Computed values

Compound & Symmetry & Method & Result \\
\hline
CsNa$_3$Se$_6$ & Cm & PET-MAD-S 1.6 (machine-learned potential) & volume of the conventional unit cell 576.6 Å³; number of formula units Z 2 \\
RhGe$_2$ & I4/mcm & DFT (r2SCAN) & volume of the conventional unit cell (12 atoms) 188.2 Å³ \\
KSi2P3 & C2/c & hybrid DFT (HSE06) & volume of the conventional unit cell 2171 Å³; number of formula units Z 16 \\
CaLa$_2$SnO$_6$ & R$\bar{3}$ & DFT (r2SCAN) & volume of the conventional unit cell (hexagonal axes, Z = 3) 436.4 Å³ \\